Computed values

TaNbC2 (P-6m2) / GGA-PBE / unit-cell volume: 52.89 Å³ / number of atoms in the cell: 4 / volume per atom: 13.22 Å³